Calculated properties

monoclinic Mg₂Mn₃TiS₈ (space group No. 12) / DFT (r2SCAN) / log moment slope with log volume 0.29 / hydrostatic bulk modulus 71.0 GPa
La3Ge2 (space group P4/mbm) / DFT (r2SCAN) / log moment slope with log volume 0.75 / hydrostatic bulk modulus 57.6 GPa
tetragonal LaY₆Sc (space group No. 123) / DFT (r2SCAN) / log moment slope with log volume 0.75 / hydrostatic bulk modulus 37.3 GPa
orthorhombic Ti₂NbIr (space group No. 40) / DFT (r2SCAN) / log moment slope with log volume 1.39 / hydrostatic bulk modulus 197 GPa
rhombohedral MnTi(PO₄)₂ (space group No. 146) / r²SCAN+U / log moment slope with log volume 0.04 / hydrostatic bulk modulus 120 GPa
Sc3Fe (space group Cmcm) / DFT (r2SCAN) / log moment slope with log volume 1.23 / hydrostatic bulk modulus 60.8 GPa
trigonal Gd₂YN₃ (space group No. 164) / DFT (r2SCAN) / log moment slope with log volume -0.02 / hydrostatic bulk modulus 162 GPa
Ti2MnPt2CuAl2 (space group P-4m2) / DFT (r2SCAN) / log moment slope with log volume 1.22 / hydrostatic bulk modulus 158 GPa
orthorhombic HoCoGa (space group No. 62) / DFT (r2SCAN) (remark: 4f moments left out) / log moment slope with log volume 1.65 / hydrostatic bulk modulus 83.1 GPa
cubic Ti₆GaSn (space group No. 200) / DFT (r2SCAN) / log moment slope with log volume 0.65 / hydrostatic bulk modulus 114 GPa
Eu (space group Cmme) / DFT (r2SCAN) / log moment slope with log volume -0.01 / hydrostatic bulk modulus 15.2 GPa [measured: Eu (bcc, Im-3m): bulk modulus = 8.3 GPa (300 K)]
tetragonal FeCu₃Zn₄ (space group No. 123) / DFT (r2SCAN) / log moment slope with log volume 0.68 / hydrostatic bulk modulus 133 GPa
tetragonal Mn₃Ir (space group No. 123) / DFT (r2SCAN) / log moment slope with log volume 0.74 / hydrostatic bulk modulus 142 GPa
tetragonal Cr₂NiIr₉ (space group No. 123) / DFT (r2SCAN) / log moment slope with log volume 3.03 / hydrostatic bulk modulus 311 GPa
orthorhombic MnTaS₄ (space group No. 31) / r²SCAN+rVV10 / log moment slope with log volume 0.41 / hydrostatic bulk modulus 33.3 GPa
rhombohedral Fe₆Si (space group No. 166) / DFT (r2SCAN) / log moment slope with log volume 0.81 / hydrostatic bulk modulus 168 GPa
orthorhombic WMnB (space group No. 62) / DFT (r2SCAN) / log moment slope with log volume 1.57 / hydrostatic bulk modulus 308 GPa
monoclinic Y₅Fe (space group No. 12) / DFT (r2SCAN) / log moment slope with log volume 0.44 / hydrostatic bulk modulus 43.1 GPa
Fe2NiZnN (space group Cmmm) / DFT (r2SCAN) / log moment slope with log volume 0.92 / hydrostatic bulk modulus 180 GPa
cubic Ti₂MnFe (space group No. 225) / DFT (r2SCAN) / log moment slope with log volume 2.73 / hydrostatic bulk modulus 58.0 GPa
orthorhombic FeCo₃ (space group No. 74) / DFT (r2SCAN) / log moment slope with log volume 0.37 / hydrostatic bulk modulus 205 GPa
orthorhombic Ba₂TmCu₃O₇ / DFT (r2SCAN) (remark: 4f moments left out) / log moment slope with log volume 0.06 / hydrostatic bulk modulus 120 GPa
tetragonal MnNi₅Ga₂ (space group No. 139) / DFT (r2SCAN) / log moment slope with log volume 0.99 / hydrostatic bulk modulus 177 GPa
monoclinic TiV₂W₂ (space group No. 11) / DFT (r2SCAN) / log moment slope with log volume 10.7 / hydrostatic bulk modulus 192 GPa
CeRuSi (space group P4/nmm) / DFT (r2SCAN) / log moment slope with log volume 1.69 / hydrostatic bulk modulus 74.1 GPa
monoclinic Sr₃CuSb₂O₉ (space group No. 12) / DFT (r2SCAN) / log moment slope with log volume -0.01 / hydrostatic bulk modulus 144 GPa
trigonal Mn₃Se₂S₄ (space group No. 156) / r²SCAN+rVV10 / log moment slope with log volume -0.09 / hydrostatic bulk modulus 23.0 GPa
tetragonal La₂NiO₄ (space group No. 138) / r²SCAN+U / log moment slope with log volume 0.08 / hydrostatic bulk modulus 134 GPa
cubic TiCoPtAl (space group No. 216) / DFT (r2SCAN) / log moment slope with log volume 0.17 / hydrostatic bulk modulus 189 GPa
AgTi2Te4 (space group P-1) / r²SCAN+rVV10 / log moment slope with log volume 0.33 / hydrostatic bulk modulus 45.6 GPa
Nd3RuO7 (space group Amm2) / DFT (r2SCAN) (remark: 4f moments left out) / log moment slope with log volume 0.05 / hydrostatic bulk modulus 97.9 GPa
monoclinic PdPt₂F₉ (space group No. 5) / DFT (r2SCAN) / log moment slope with log volume 2.25 / hydrostatic bulk modulus 20.0 GPa